Computed values

hexagonal Ni₁₅Ca₅B₄ (101̄1) (#194), outermost layer Ca, subsurface 3 Ni; r²SCAN; vacuum work function 3.6 eV
monoclinic Na₂H₄TeO₆ (#12); r2SCAN+rVV10; bulk modulus 45 GPa